Simulation summary

K2Fe5O10 (space group R3, No. 146) by r2SCAN+U → volume of the conventional unit cell (hexagonal axes, 51 atoms) 587.5 Å³